DFT-r2SCAN run on Heusler Cu₂GaSc (110) (Fm3̄m), outermost layer Cu2GaSc, subsurface Cu2GaSc finished: surface energy γ = 1.5 J m⁻²